First-principles data

HSE06 predicts that ZnPb3Sn2Te6 (space group C2/m) (remark: doubtful) has an average electron effective mass of 0.19 m_e.